Computed values

PBEsol gives Ti2C [Fd-3m] a volume of the unit cell (48 atoms) of 625.0 Å³. PBEsol gives NdPt2Si2 [I4/mmm] a volume of the unit cell (Z = 2) of 171.2 Å³. LDA predicts that ScAlGaN3 [P3m1] has a volume of the unit cell of 56.45 Å³, a number of formula units Z of 1 and a volume per atom of 9.409 Å³. r2SCAN+rVV10 predicts that BaB2P4 [C2] has a volume of the unit cell of 276.2 Å³ and a number of formula units Z of 2. PBEsol predicts that CdInAsS [R3m] has a volume of the unit cell (hexagonal axes, 12 atoms) of 319.2 Å³ and a volume per atom of 26.60 Å³. r2SCAN predicts that Ba2CrOsO6 [R-3m] has a volume of the unit cell (hexagonal axes, 60 atoms) of 802.8 Å³. r2SCAN+D3(BJ) predicts that VWS3Se [P3m1] has a volume of the unit cell of 219.6 Å³ and a number of formula units Z of 2. r2SCAN+U gives Ra2VSi2O7Cl [P4bm] a volume of the unit cell of 409.5 Å³ and a number of atoms in the cell of 26. PBE gives FeAsI [Pmn21] a volume of the unit cell of 122.3 Å³ and a number of formula units Z of 2. BLYP predicts that Zr3Ga5 [Pmmm] has a volume of the unit cell (Z = 1) of 155.5 Å³. PBEsol predicts that Mg3CdZnSeTe4 [Cm] has a volume of the unit cell of 618.4 Å³ and a number of atoms in the cell of 20. r2SCAN predicts that Na5OsO6 [C2/m] has a volume of the unit cell (Z = 2) of 283.4 Å³ and a volume per atom of 11.81 Å³.